Calculated properties

DFT-r2SCAN gives cubic H3LiNi (Pm-3m, cubic) a volumetric mass density of 3.44 g/cm^3, a decomposition energy (negative if stable) of -20 meV/atom, a cohesive energy per atom of 2.93 eV/atom and a DOS at EF of 0.14 per eV per atom.
DFT-r2SCAN predicts that Ga6As5N (P31m) has a volumetric mass density of 5.470 g/cm^3, an avg. NN distance rNN of 2.244 angstrom, a unit-cell parameter a of 6.680 angstrom, a unit cell dimension c of 6.339 angstrom, an average bond length from N to its 4 closest atoms of 2.013 angstrom and an average bond length from As to its 4 closest atoms of 2.451 angstrom.